First-principles data

r²SCAN+rVV10 gives amorphous As19Si18Se45Te18 (remark: a learned potential made the glass) a harmonic heat capacity (100 K) of 0.207 J/(g K), a harmonic heat capacity (150 K) of 0.248 J/(g K), a harmonic heat capacity (200 K) of 0.272 J/(g K), a harmonic heat capacity (250 K) of 0.287 J/(g K), a harmonic heat capacity (300 K) of 0.296 J/(g K) and a harmonic heat capacity (400 K) of 0.306 J/(g K).